Computed values

triclinic CrCs4SiP4 in No. 2 / r2SCAN+rVV10 / net magnetisation 0.00 μB per formula unit
NdTeSe2 in Cmcm / optB86b-vdW (remark: 4f moments left out) / net magnetisation 0.00 μB per formula unit
trigonal V3S2Te4 in No. 156 / HSE06 (remark: another spin order may be lower) / net magnetisation 3.33 μB per formula unit
Sc2GaO4 in R3m / r2SCAN / net magnetisation 0.00 μB per formula unit
Ni2BiS in Pmma / r2SCAN / net magnetisation 0.00 μB per formula unit
Lu4FeSbO10 in P21/c / r2SCAN+U / net magnetisation 0.00 μB per formula unit
trigonal Fe2CaBa3O9 in No. 164 / r2SCAN / net magnetisation 0.00 μB per formula unit
LuZnPSe in P3m1 / r2SCAN / net magnetisation 0.00 μB per formula unit